Simulation summary

| compound | method | Néel temperature TN with the 4f magnetic moments neglected [K] | magnetic ordering temperature in the mean-field approximation with 4f moments omitted [K] | Curie-Weiss temperature ΘCW (4f moments not included) [K] | bandwidth of the spin-wave dispersion [meV] | highest magnon speed [km s⁻¹] | min. magnon speed [km s⁻¹] |
|---|---|---|---|---|---|---|---|
| scheelite-type ErCrO4 | r2SCAN+U | 7.5 | 10 | 4.8 | 11 | 1.2 | 0.96 |